We ran DFT-PBEsol on Cs2HgPbF6 in P4/mmm (2 + 2 superlattice) and found that its V/N is 21 A^3/atom.

We ran DFT (r2SCAN) on KLiPt in P63/mmc and found that its E_f is -0.1 eV per atom.

When Ge3C in P-4m2, #115 is calculated with DFT-PBEsol, the minimum optical phonon frequency ω_min at the Γ point (imaginary modes negative) is 57.72 cm^-1.

We ran DFT (r2SCAN) on LiAuIn2 in Cmcm, #63 and found that its net spin moment is 0.0 μB per atom.

When As2Xe in P63/mmc is calculated with r2SCAN+D4, the smallest separation ΔE_min to the next band for near-edge hole states is 0.36 eV, the lowest hole effective mass in any crystal direction is 0.40 mₑ, the effective hole mass mh* along the direction of largest mass is 3.62 mₑ, the energy separation to the next band at the valence band maximum is 0.60 eV and the average in-plane electron effective mass is 0.11 mₑ.

We ran DFT (r2SCAN) on KLiOs2O6 in P63/mmc, #194 and found that its energy above the lowest-energy combination of other phases is 30 meV/atom.

When K3NbH6 in P21/c, #14 is calculated with DFT (r2SCAN), the V/N is 17 A^3/atom.

We ran GW (G0W0@PBE) on zinc-blende BeSe in F-43m (at 6 GPa) and found that its theoretical E_gap is 3.6 eV. In experiments on BeSe (adamantine, F-43m) at ambient pressure, the band gap is 4.3 eV (300 K).